ordered Sc$_{0.8}$In$_{0.2}$N in No. 87 by r2SCAN+rVV10 -> electron effective mass m* 0.52 m0
FePd$_{4}$Zn in No. 123 by GGA-PBEsol (remark: not the ground state) -> DOS within ~0.4 eV of E$_{F}$ 0.741 states/eV per atom, largest on-site spin moment 3.076 Bohr magnetons
NaSr$_{3}$Be$_{3}$(BO$_{3}$)$_{3}$F$_{4}$ in No. 160 by r2SCAN shifted to the HSE06 gap -> ordinary refractive index at 589 nm 1.59, refractive index at 589 nm for light polarized along c 1.55
Ca$_{2}$Pd$_{4}$GeSb$_{3}$ in No. 115 by r²SCAN -> Bader volume averaged over Ca sites 14.9 Å3, Bader volume averaged over Pd sites 22.2 Å3, Bader volume averaged over Ge sites 20.4 Å3, Bader volume averaged over Sb sites 25.7 Å3
Hf2CuGe2 in C2/m by r²SCAN -> DOS within ~0.2 eV of E$_{F}$ 0.374 states/eV per atom
SrMg$_{2}$Cu$_{2}$ in No. 139 by r²SCAN -> real part of the relative permittivity at 633 nm -16, imaginary dielectric function ε$_{2}$(633 nm) 8.8
β-Si$_{3}$N$_{4}$, hydrogen at an interstitial site complexed with substitutional germanium on the silicon site by HSE06 -> association energy ($\mathrm{Ge_{Si}}^{0}$ + $\mathrm{H_{i}}^{+1}$ ⇌ ($\mathrm{Ge_{Si}}$–$\mathrm{H_{i}}$)$^{+1}$, positive means attraction) 0.06 eV, association energy ($\mathrm{Ge_{Si}}^{0}$ + $\mathrm{H_{i}}^{-1}$ ⇌ ($\mathrm{Ge_{Si}}$–$\mathrm{H_{i}}$)$^{-1}$, positive means attraction) 0.68 eV
BaMn(CO$_{3}$)F$_{2}$ in No. 176 by r2SCAN+U -> Curie-Weiss temperature θ$_{CW}$ -45 K [measured: BaMn(CO3)F2 (phase not stated): Curie-Weiss temperature -52 K (Curie-Weiss fit above 90 K, magnetic susceptibility)]